Computed values

At the r2SCAN level, HfTaIr in Pmmn shows a Ta–Ir nearest-neighbor distance of 2.66 Å and a Hf–Ir nearest-neighbor distance of 2.74 Å. At the r2SCAN+rVV10 level, BiPbFr in Imm2, No. 44 shows a nearest-neighbour spacing d(Bi–Bi) of 3.04 Å, a Pb–Bi nearest-neighbor distance of 3.11 Å, a Fr–Pb nearest-neighbor distance of 4.13 Å and a Fr–Bi nearest-neighbor distance of 4.18 Å. According to r2SCAN, Pu₂O₂S in P6₃/mmc, No. 194 has a Pu–O nearest-neighbor distance of 2.33 Å and a Pu–S nearest-neighbor distance of 2.96 Å. According to r2SCAN, Pt₅Pd₄Sc₄ in I4/m, No. 87 has a Sc–Pd nearest-neighbor distance of 2.71 Å and a Sc–Pt nearest-neighbor distance of 2.72 Å. According to r2SCAN, Zr₂AmAcO₇ in Imma, No. 74 has a Zr–O nearest-neighbor distance of 2.10 Å, an Am–O nearest-neighbor distance of 2.26 Å and an Ac–O nearest-neighbor distance of 2.44 Å. At the r2SCAN level, Cu₃LiK₂F₁₂ in C2, No. 5 shows a Cu–F nearest-neighbor distance of 1.84 Å, a Li–F nearest-neighbor distance of 1.95 Å and a K–F nearest-neighbor distance of 2.61 Å. At the r2SCAN level, GaHf₂ in I4/mcm, No. 140 shows a nearest-neighbour spacing d(Ga–Ga) of 2.63 Å and a Hf–Ga nearest-neighbor distance of 2.85 Å. According to r2SCAN, Sc4Au2In5 in P2/m has a nearest-neighbour spacing d(Au–Au) of 2.79 Å, a Sc–Au nearest-neighbor distance of 2.80 Å, an Au–In nearest-neighbor distance of 2.87 Å and a nearest-neighbour spacing d(In–In) of 3.01 Å. According to r2SCAN+rVV10, PbAtF in P4/nmm, No. 129 has a Pb–F nearest-neighbor distance of 2.55 Å and a Pb–At nearest-neighbor distance of 3.43 Å. At the r2SCAN+rVV10 level, NpLaBa₂S₆ in P2₁/c, No. 14 shows a Np–S nearest-neighbor distance of 2.59 Å, a La–S nearest-neighbor distance of 2.82 Å and a Ba–S nearest-neighbor distance of 3.14 Å. At the r2SCAN+rVV10 level, AlH4 in P-31m shows a nearest-neighbour spacing d(H–H) of 0.74 Å and an Al–H nearest-neighbor distance of 1.74 Å. At the r2SCAN level, LuNpPO in Pmc21 shows a Lu–O nearest-neighbor distance of 2.17 Å, a Np–O nearest-neighbor distance of 2.35 Å and a Lu–P nearest-neighbor distance of 2.65 Å.